First-principles data

- F4HgZn (P2/c): r²SCAN net magnetic moment 0.00 μB/formula unit
- CoCuNi2 (P4/mmm): GGA-PBEsol net magnetic moment 2.84 μB/formula unit